Formula & Space group & System & Method & Result \\
\hline
trigonal CaSnIrO$_6$ & P$\bar{3}$1c & at a temperature of 600 K & r²SCAN & lattice thermal conductivity (κ$_l$) along [100] 4.4 W/(m K); lattice thermal conductivity along the b axis 4.4 W/(m K); κ$_L$ along c 1.9 W/(m K) \\
tetragonal Cs$_3$MnO$_4$ & I$\bar{4}$2m & fixed Cs$_3$ReO$_4$ cell & GGA-PBEsol & net magnetization 0.25 μB/atom \\